DFT results

According to TDDFT on the F centre (PBE0, in an embedded cluster), K₄OI₂ (I4/mmm) has an average TD-DFT excitation energy of the F-center absorption band of 2.05 eV, a lowest F-center absorption energy (TDDFT) of 2.00 eV and an energy splitting ΔE of the F center's optical absorption band in TDDFT of 0.14 eV.